DFT results

| Compound | Space group | Method | Lightness (L*) | CIELAB a* | b* | Chroma (C*ab) |
|---|---|---|---|---|---|---|
| LaAl2Ge2 | P-3m1 | r2SCAN meta-GGA | 73 | 0.00 | -5 | 5 |
| C1 O2 Ti6 | #58 | r2SCAN meta-GGA | 75 | -1 | 2 | 2 |
| Mn6 Pt1 Rh1 | #123 | r2SCAN meta-GGA | 82 | -1 | 4 | 4 |
| Ga1 Nb6 Sb1 | #200 | r2SCAN meta-GGA | 79 | 3 | 0.00 | 3 |
| Ag1 S1 | #194 | r2SCAN meta-GGA | 42 | 15 | -9 | 17 |
| B1 C2 Ti4 | #63 | r2SCAN meta-GGA | 74 | 2 | 3 | 4 |
| Au3Sn2Sb2 | C2/m | r2SCAN+rVV10 | 87 | -2 | 2 | 2 |
| Ac1 O1 Rh1 Sb1 | #129 | r2SCAN meta-GGA | 69 | 2 | 11 | 11 |